Calculated properties

Calculations on AgCu₂MnSe₄ [I4̄2m, #121] with DFT-r2SCAN yield a ΔE_hull of 78 meV/atom, a cohesive energy per atom of 3.31 eV atom⁻¹, a DOS at EF of 0.51 per eV per atom, an unenhanced Sommerfeld coefficient γ of 9.60 mJ/(mol K²) and a volumetric mass density of 5.64 g/cc.

With DFT-r2SCAN, we obtain for BaFeN2 [C2/c] a cohesive energy per atom of 4.61 eV atom⁻¹, a DOS at EF of 0.24 per eV per atom, an unenhanced Sommerfeld coefficient γ of 2.28 mJ/(mol K²) and a volumetric mass density of 5.62 g/cc.

With r²SCAN, harmonic, we obtain for YB₄ [P4/mbm, #127] a high-to-low edge ratio of the lowest-lying vibrational band gap at the r2SCAN level (1 if no gap opens) of 1.31, a ZPVE (r²SCAN) of 105.4 meV/atom and a r2SCAN vibrational entropy at 298 K of 58.5 J/(mol K).

With PBEsol+DMFT, we obtain for SrMoPO₂ [P4/mmm, #123] (at 12 GPa) a Sommerfeld coefficient γ of 4.355 mJ/(mol K²).

Calculations on Ag₄ZnGa₃ [Immm, #71] with DFT-r2SCAN yield a ΔE_hull of 90 meV/atom, a cohesive energy per atom of 2.62 eV atom⁻¹, a DOS at EF of 0.26 per eV per atom, an unenhanced Sommerfeld coefficient γ of 4.88 mJ/(mol K²) and a volumetric mass density of 8.64 g/cc.

Calculations on MgPd₅P [P4/mmm, #123] with DFT-r2SCAN yield a mass-specific heat capacity at 300 K of 0.287 J g⁻¹ K⁻¹ and an electronic heat capacity of 1.4 J/(mol K).

Calculations on CdSnBiSb [I2₁2₁2₁, #24] with DFT-PBEsol yield a min. optical phonon freq. at Γ (imag. as negative) of 20.98 cm-1, a direction-averaged CLTE at 300 K of 2.339 ×10⁻⁶ K⁻¹, a Grüneisen coefficient at a temperature of 300 K of 0.244, an isobaric heat capacity Cp at T = 300 K of 97.36 J/(mol K) and a S_298.15 of 194.52 J/(mol K).

With r²SCAN+rVV10, we obtain for amorphous Al-Si-B-O-N (cation ratio Al:Si:B = 60:32:8, N/(N+O) = 0.5) (remark: a learned potential made the glass) a vibrational contribution to the entropy at 300 K of 1.42 k_B per atom and a zero-point energy (ZPE) of 102 meV/atom.